First-principles data

With GGA-PBE, we obtain for In₉Fe₄Sm₁₁ (Cmmm, No. 65) a unit cell volume of 1217 Å³ and a number of atoms in the cell of 48.

Calculations on Ge₂ScGaTe₅ (P3m1, No. 156) with rev-vdW-DF2 yield a unit cell volume of 251.6 Å³ and a number of formula units Z of 1.

Calculations on SiSn (Pm-3m) with GGA-PBEsol yield a unit cell volume of 41.15 Å³ and a number of formula units Z of 1.

With GGA-PBEsol, we obtain for ZrSc₂CaO₆ (R3, No. 146) a unit cell volume (hexagonal axes) of 369.6 Å³ and a number of formula units Z of 3.

Calculations on SnTi₂Sr₃O₉ (P4/mmm, No. 123) with optB88-vdW yield a unit cell volume (15 atoms) of 191.6 Å³.

With OFR2, we obtain for GaLaAlCa (F4̄3m, No. 216) a unit cell volume of 407.1 Å³ and a number of formula units Z of 4.

Calculations on NdN (Fm-3m) with GGA-PBEsol yield a unit cell volume of 123.3 Å³ and a number of atoms in the cell of 8.

Calculations on Ca3Mn2Ag2Bi4 (C2) with r²SCAN+rVV10 yield a unit cell volume of 600.8 Å³, a number of formula units Z of 2 and a volume per atom of 27.31 Å³.

Calculations on potassium thiotellurite (K₂TeS₃) (Cc, No. 9) with GGA-PBEsol yield a unit cell volume (24 atoms) of 721.5 Å³.

With GGA-PBE, we obtain for CuAu-ordered AlGaAs2 (P-4m2) a unit cell volume of 95.16 Å³, a number of formula units Z of 1 and a volume per atom of 23.79 Å³.

Calculations on Bi₄ZnLa₂ (P4̄m2, No. 115) with r²SCAN+rVV10 yield a unit cell volume of 213.2 Å³ and a number of atoms in the cell of 7.

With r²SCAN+rVV10, we obtain for alpha-LiFeO2-type lithium indium oxide a unit cell volume (Z = 4) of 172.6 Å³.

With GGA-PBEsol, we obtain for Ni₂Pt₃Ba (P6/mmm, No. 191) a unit cell volume of 102.2 Å³ and a number of formula units Z of 1.

Calculations on yttrium hafnate (Y₂Hf₂O₇) (C2/m, No. 12) with HSE06 hybrid DFT yield a unit cell volume of 356.2 Å³ and a number of atoms in the cell of 22.

Calculations on UNiGa3 (I4mm) with r2SCAN meta-GGA yield a unit cell volume (Z = 2) of 175.4 Å³ and a volume per atom of 17.54 Å³.

Calculations on CoIr3Sb4S4 (R3) with HSE06 hybrid DFT yield a unit cell volume (hexagonal axes, 36 atoms) of 644.1 Å³.

Calculations on HfTe2 (C2/m) with rVV10 yield a unit cell volume of 188.3 Å³ and a number of formula units Z of 2.

With HSE03, we obtain for fluorite-type cobalt disilicide a unit cell volume (Z = 4) of 149.0 Å³.

With r2SCAN meta-GGA, we obtain for Tl₂Si₂O₇ (P4₁2₁2, No. 92) a unit cell volume of 530.2 Å³ and a number of formula units Z of 4.

With HSE06 hybrid DFT, we obtain for MgTlSbBr₆ (P312, No. 149) a unit cell volume of 324.3 Å³, a number of formula units Z of 1 and a volume per atom of 36.04 Å³.

With PET-MAD-S 1.6 (machine-learned potential), we obtain for Mg₄S₃Te (P3m1, No. 156) a unit cell volume (8 atoms) of 200.8 Å³.

With GGA-PBEsol, we obtain for Co₂MoNb (Cmmm, No. 65) a unit cell volume of 103.7 Å³, a number of formula units Z of 2 and a volume per atom of 12.96 Å³.

With r2SCAN meta-GGA, we obtain for Tl₄SeS (R3̄m, No. 166) a unit cell volume (hexagonal axes) of 1176 Å³ and a number of formula units Z of 6.

Calculations on NbIr2Co (Cmcm) with PET-OMat-S (machine-learned potential) yield a unit cell volume (Z = 4) of 227.8 Å³ and a volume per atom of 14.24 Å³.